First-principles data

Cd3CoCl8 [#166] by HSE06 hybrid DFT -> theoretical band gap 4.41 eV
amorphous C57H43 at 1.752 g/cm³ by r2SCAN+rVV10 (remark: a learned potential made the glass; this method failed its lab check; its conductivities tend to be low) -> Allen-Feldman thermal conductivity at 300 K 0.925 W/m·K, thermal diffusivity at 300 K 0.510 mm²/s
Hf3Zr3ZnBi2 [#189] by r2SCAN meta-GGA -> Hf-5d N(E_F) per eV per Hf atom 0.52, Zr-4d N(E_F) per eV per Zr atom 0.73, Zn-3d N(E_F) per eV per Zn atom 0.027, Bi-6s N(E_F) per eV per Bi atom 0.004, Bi-6p N(E_F) per eV per Bi atom 0.055
Sc3Ni6ZnIn2 [#71] by r2SCAN meta-GGA -> maximum zone-centre vibrational frequency of the computational cell 265.1 cm⁻¹, ScNi2In–ScNi2Zn mixing energy (Fm-3m endmembers as reference) 7.294 meV/atom
MnTiO4 [#119] by r2SCAN+U -> magnitude of the Ti quadrupole coupling constant 3.21 MHz, highest pure quadrupole resonance frequency of titanium 0.688 MHz
ordered SrIn1.5Ga0.5 [#8] by r2SCAN meta-GGA -> rigidity modulus 25.6 GPa, Young's modulus 63.5 GPa, negative ratio of transverse to axial strain 0.24, mass per unit volume 5.76 g/cm³, bulk modulus 40.6 GPa, universal anisotropy index A^U 0.29
C6H2Ga2Cl2O4 [P-1], +1.6% uniaxial strain along [100] by HSE06+D3 -> theoretical smallest valence-to-conduction band gap at the same k-point 2.326 eV, E_strained − E_unstrained -0.009 meV/atom, uniaxial stress (tension positive) -0.033 GPa
Ba3Ag2Zn2Sb4 [#164] by r2SCAN+rVV10 -> solar absorptance of an opaque sample 60 %, T_vis of a 10 nm film 25 %, hyperbolic bandwidth 0.00 eV, mean imaginary dielectric constant ε₂ due to interband transitions at wavelengths of 800 to 2500 nm 1.2
ordered Cs1.5Na0.5Se [#72] by HSE06 hybrid DFT -> theoretical min. direct gap 2.82 eV, theoretical band gap in the presence of spin-orbit coupling 2.74 eV
CrTa2Te6 [#12] by r2SCAN+rVV10 -> energy per unit area required to peel a layer from the bulk 23.1 meV/Å^2, E_exf per atom 94 meV/atom, monolayer DOS at E_F 0.33 per eV per atom, monolayer work function 4.85 eV, layer thickness between outermost atomic planes 3.92 Å
V3MoO6 [#146] by r2SCAN+U -> principal component of the electric field gradient at the molybdenum site 0.88 ×10²¹ V/m², (V_xx − V_yy)/V_zz at the Mo site 0.00, magnitude of the Mo quadrupole coupling constant 0.466 MHz, highest pure quadrupole resonance frequency of molybdenum 0.140 MHz
Mg2C3 [#12], conduction electrons by HSE06 + SOC -> peak τ-scaled power factor σS²/τ at 300 K under the constraint abs(S) ≥ 100 μV K⁻¹ 10 ×10¹⁰ W/(m K² s)